First-principles data

compound, symmetry, case, functional, remark, result, expt.
BaPdAuSb2, P21/m, -, r²SCAN+rVV10, -, N(EF) with SOC 0.34 per eV per atom, -
Ra2LaOsO6, Fm-3m, "neutral vacancy on the O sublattice, supercell size: 30 atoms, reference: pure elements", r²SCAN+D3(BJ), not the ground state; doubtful: it includes the strain energy of another functional's geometry, defect formation enthalpy ΔHf 5.32 eV, -
SrCaS2, P4/nmm, -, r²SCAN+rVV10, -, mean vibrational wavenumber of the Sr sublattice 132 cm-1; mean vibrational wavenumber of the Ca sublattice 172 cm-1; mean vibrational wavenumber of the S sublattice 209 cm-1, -
Heusler Ni2MnAl, -, "(111) facet, terminated by half a layer of Ni, with Al beneath and, on the other side, terminated by half a layer of Ni, with Mn beneath", DFT-r2SCAN, -, averaged surface energy E_surf 2.23 J/m2; mean surface stress (fxx + fyy)/2 (tension positive) 2.2 N/m, -
nickel disilicide, Fm-3m, -, DFT-r2SCAN, -, ΔHf -0.35 eV/atom, formation enthalpy = -86.5 kJ/mol (298 K)
LiCaAl3N4, I4_1/a, -, r²SCAN shifted to the HSE06 gap, -, lowest photon energy with direct absorption coefficient α_dir ≥ 1 μm⁻¹ 4.74 eV; computed energy difference ΔE (absorption onset minus band gap) 0.48 eV; lowest photon energy with direct absorption coefficient α_dir ≥ 10 μm⁻¹ 5.06 eV; optical absorption coefficient for vertical transitions at a wavelength of 589 nm 0.00 per μm; η_max of an ideal 0.5 μm thick solar cell (direct transitions only) 0.0 %, -
Ir2In2B, Immm, -, DFT-r2SCAN, -, imaginary dielectric function ε2 (interband only) at 0.5 eV 61; imaginary dielectric function ε2 (interband only) at 0.75 eV 27; imaginary dielectric function ε2 (interband only) at 1 eV 18; imaginary dielectric function ε2 (interband only) at 1.25 eV 13; imaginary dielectric function ε2 (interband only) at 1.5 eV 9.7; imaginary dielectric function ε2 (interband only) at 2 eV 7.5, -
copper germanium telluride, Imm2, -, DFT-r2SCAN, -, "near-Fermi-level density of states (DOS, window half-width ≈ 0.2 eV) 0.156 states/eV per atom", -
V4Fe5CoAl2, I4/mmm, -, DFT-r2SCAN, doubtful, "near-Fermi-level density of states (DOS, window half-width ≈ 0.4 eV) 0.549 states/eV per atom; spin polarisation near the Fermi level 45.85 %; Γ-point frequency of the computational cell's topmost phonon branch 393.1 cm-1; maximum atom-resolved spin moment 1.633 Bohr magnetons; mixing enthalpy with respect to P4/mmm V2Fe3Al and P4/mmm V2Co3Al 4.239 meV/atom", -
YTaBi2O8, Imm2, -, DFT-HSE06, doubtful: it includes the strain energy of another functional's geometry, ΔHf -2.07 eV/atom, -
Ca5Bi3O, I4/mcm, -, r²SCAN+rVV10, -, hyperbolic bandwidth 0.49 eV; average interband contribution to Im(ε) in the 800–2500 nm range 2.3, -
NaYSe2, P-3m1, on the lattice of NaInSe2, DFT-r2SCAN, -, mean distance to the closest neighbouring atom 2.865 Å; Y-site bond length averaged over the 6 nearest neighbours 2.834 Å, -